DFT results

strontium peroxide (SrO₂) [P4₃32, no. 212] | r2SCAN | formation energy -1.7 eV atom⁻¹; vs lab value: SrO2 (I4/mmm): formation enthalpy -641.42 kJ/mol (298 K)
Hg(CF₃SO₃)₂·2H₂O [P1̄, no. 2] | r2SCAN+rVV10 | formation energy -1.3 eV atom⁻¹
Cs₂Pb₂O₃ [Pnma, no. 62] | HSE06 | formation energy -1.2 eV atom⁻¹
BaHgSe₂ [Pmc2₁, no. 26] | MS2 | formation energy -1.3 eV atom⁻¹
USnTe4 [Cmc21] | r2SCAN+rVV10 | formation energy -0.6 eV atom⁻¹
Mn₄Si₇ [P4̄c2, no. 116], NM calculation | r2SCAN | formation energy -0.2 eV atom⁻¹; vs lab value: Mn4Si7 (P-4c2): formation enthalpy -308.5 kJ/mol (298 K)
NaRu(OH)₆ [R3̄, no. 148] | r2SCAN+rVV10 | formation energy -1.2 eV atom⁻¹
CoNi₃Cu₂ [P3m1, no. 156] | r2SCAN | formation energy 0.0 eV atom⁻¹